Simulation summary

formula; symmetry; functional; calculated lowest direct QP bandgap (G0W0, before subtracting the exciton binding energy) [eV]
(C5H6N5)2Cl2·H2O; P2/c; G0W0@r2SCAN; 5.97